r²SCAN with HSE06 band edges gives Pr on the Zn site (Pr_Zn) in BeZnSi2As4 (I-4) a unpaired electrons outside 4f shells (charge +1) of 0.00, a unpaired electrons outside 4f shells (charge 0) of 1 and a unpaired electrons outside 4f shells (charge -1) of 0.00.

r²SCAN with HSE06 band edges gives Gd on the C site (Gd_C) in 3C-silicon carbide (F-43m) (remark: further charges may be stable) a unpaired electrons outside 4f shells (charge +3) of 0.00, a unpaired electrons outside 4f shells (charge +2) of 1, a unpaired electrons outside 4f shells (charge +1) of 0.00 and a unpaired electrons outside 4f shells (charge 0) of 1.